When ScYBiAlO6 (space group R3) is calculated with PBE, the unit cell volume (hexagonal axes) is 382.2 Å³ and the number of formula units Z is 3.
We ran r2SCAN on orthorhombic W2Ru4IrPt (space group Amm2) and found that its unit cell volume is 227.8 Å³ and its number of atoms in the cell is 16.
When cubic Lu3YO6 (space group Ia-3) is calculated with HSE06, the unit cell volume is 1138 Å³ and the number of formula units Z is 8.
We ran r2SCAN on cubic TiMn3Co4 (space group Im-3m) and found that its unit cell volume (16 atoms) is 191.7 Å³ and its volume per atom is 11.98 Å³.